MACE-MPA-0 (machine-learned potential) gives the V-Cr compound VCr2 (I4/mmm) a cell volume of 73.66 Å³ and a number of atoms in the cell of 6. MACE-MPA-0+D3(BJ) (machine-learned potential) gives orthorhombic SiS2 a volume of the conventional unit cell (12 atoms) of 290.3 Å³. r2SCAN+rVV10 gives MgGaOBr2F (P-1) a volume of the unit cell (Z = 2) of 224.2 Å³. GGA-PBEsol predicts that calcium titanium oxide (Ca2Ti2O5) (P4/mmm) has a unit cell volume (9 atoms) of 107.1 Å³. PBE+D3 gives the Rb-Au compound RbAu (Pm-3m) a unit cell volume of 67.22 Å³ and a number of formula units Z of 1. DFT-LDA gives RbCaRhF6 (F-43m) a cell volume V of 462.7 Å³ and a number of formula units Z of 4. r2SCAN+rVV10 gives Bi4Fe2O9 (C2) a unit-cell volume of 1410 Å³ and a number of formula units Z of 6. r²SCAN predicts that ruthenium cobalt nickel silicide (RuCoNiSi6) (P3m1) has a volume of the conventional unit cell (Z = 1) of 120.6 Å³ and a volume per atom of 13.39 Å³. GGA-PBEsol gives Cs2TlH3F6 (C2/m) a volume of the conventional unit cell (Z = 2) of 515.5 Å³. optPBE-vdW predicts that RbCdSbCl6 (P312) has a unit cell volume of 292.7 Å³, a number of atoms in the cell of 9 and a volume per atom of 32.52 Å³. r²SCAN predicts that sodium magnesium bismuth phosphide (Na2Mg2BiP) (P4mm) has a unit cell volume of 149.8 Å³ and a number of atoms in the cell of 6. GGA-PBEsol predicts that the Ti-Ni-Al compound TiNi2Al2 (R3m) has a cell volume (hexagonal axes, 15 atoms) of 197.2 Å³.